Q: What does r²SCAN give for Mg2Sn3O8 (#12)?
A: The elastic shear modulus is 55.2 GPa, the Young's modulus E is 145 GPa, the lateral contraction ratio ν is 0.31, the density is 5.47 g/cm^3, the B is 123 GPa and the elastic anisotropy index Aᵁ is 2.1.

Task: estimate the r2SCAN+rVV10 result for HgGaTeSeBr (#8).
Answer: elastic shear modulus 8 GPa and Young's modulus E 22 GPa